{"formula": "In2Te2Se", "sg": "Cc", "xc": "r2SCAN+rVV10 and r2SCAN", "remark": "signs depend on the cell's orientation", "piezo constant e11 [C/m2]": -0.22, "piezo constant e12 [C/m2]": 0.17, "piezo constant e13 [C/m2]": -0.01, "piezo constant e15 [C/m2]": -0.14, "piezo constant e24 [C/m2]": 0.01, "piezo constant e26 [C/m2]": 0.11}
{"formula": "ZrSnTe4", "sg": "Cmc2_1", "xc": "r2SCAN+rVV10 and r2SCAN", "remark": "signs depend on the cell's orientation", "piezo constant e15 [C/m2]": 0.02, "piezo constant e24 [C/m2]": 0.21, "piezo constant e31 [C/m2]": 0.03, "piezo constant e32 [C/m2]": 0.11, "piezo constant e33 [C/m2]": 0.18}